Simulation summary

crystal & symmetry & method & result \\
\hline
Ga6N2P3As & P3m1 & vdW-DF2 & cell volume V (Z = 1) 234.7 Å³ \\
orthorhombic NdTa$_{2}$N$_{4}$ & Pnma & r²SCAN & volume of the unit cell (28 atoms) 343.0 Å³ \\
monoclinic Mn$_{2}$SiGe & P2$_{1}$ & SevenNet-l3i5 (machine-learned potential) & unit cell volume 99.56 Å³; number of formula units Z 2 \\
tetragonal AgCd$_{2}$AlSe$_{4}$ & I$\bar{4}$2m & LDA & unit-cell volume (Z = 2) 405.2 Å³ \\
tetragonal Ca$_{2}$YP & P4/nmm & r²SCAN & unit cell volume 267.1 Å³; number of atoms in the cell 8 \\
B33 TiNi & Cmcm & r²SCAN & volume of the unit cell 108.1 Å³; number of formula units Z 4 \\
monoclinic Pb$_{2}$SSe & Cm & GGA-PBE & volume of the conventional unit cell 712.2 Å³; number of formula units Z 6 \\
hexagonal U$_{2}$Zr & P6/mmm & OFR2 & unit-cell volume (Z = 1) 60.05 Å³ \\
trigonal Cd$_{3}$SeTe$_{2}$ & P$\bar{3}$m1 & GGA-PBE & conventional cell volume (6 atoms) 163.2 Å³ \\
orthorhombic rubidium hydroxide (RbOH) & Cmc2$_{1}$ & r²SCAN & cell volume (12 atoms) 190.2 Å³ \\
tetragonal MgYLuO$_{4}$ & I4mm & GGA-PBEsol & cell volume V (Z = 2) 160.8 Å³ \\
Tl4UO2(PO4)2 & P42/nmc & r²SCAN & volume of the conventional unit cell 596.4 Å³; number of atoms in the cell 34 \\